Computed values

| Formula | Symmetry | Case | Functional | Remark | Result |
|---|---|---|---|---|---|
| tetragonal Cu2HgSiSe4 | No. 121 | - | r2SCAN | - | rms vibrational amplitude of copper in the c direction at 298 K 0.144 Å; square root of the mean-square displacement (MSD) of Cu along an axis normal to c at 298 K 0.134 Å; rms vibrational amplitude of mercury in the c direction at 298 K 0.160 Å; square root of the mean-square displacement (MSD) of Hg along an axis normal to c at 298 K 0.145 Å; rms vibrational amplitude of silicon in the c direction at 298 K 0.093 Å; square root of the mean-square displacement (MSD) of Si along an axis normal to c at 298 K 0.091 Å |
| tetragonal Ti4IrSb2 | No. 140 | - | r2SCAN | - | Fermi-level DOS projected onto Ti 3d orbitals (per eV per Ti atom) 0.67; Fermi-level DOS projected onto Ir 5d orbitals (per eV per Ir atom) 0.29; Fermi-level DOS projected onto Sb 5s orbitals (per eV per Sb atom) 0.003; Fermi-level DOS projected onto Sb 5p orbitals (per eV per Sb atom) 0.063 |
| LiPrGe | P-62m | - | r2SCAN + SOC | The undoped crystal's own electrons and holes change the coefficient by 10 μV/K or more up to 10²⁰ per cm³ at 300 K, up to 10²⁰ at 600 K and up to 10²¹ at 900 K, and the second set's often at heavier doping and lower temperature too. Those values, of which some even have their sign reversed, hang on the overlap, and on giving electrons and holes the same relaxation time. r2SCAN can close a real gap. In the DFT code and without spin-orbit coupling, HSE06 gives these bands no gap | σ_a/τ (undoped, 300 K) 1.9 ×10¹⁸ per Ω m s; σ_a/τ (undoped, 600 K) 4.0 ×10¹⁸ per Ω m s; σ_a/τ (undoped, 900 K) 6.0 ×10¹⁸ per Ω m s; intrinsic σ/τ along c at 300 K 9.9 ×10¹⁸ per Ω m s; intrinsic σ/τ along c at 600 K 22 ×10¹⁸ per Ω m s; intrinsic σ/τ along c at 900 K 35 ×10¹⁸ per Ω m s |
| cubic Fe2TiIn | No. 225 | (2 1 1) facet | r2SCAN | perhaps lowered by a distortion | surface energy σ 1.53 J m-2 |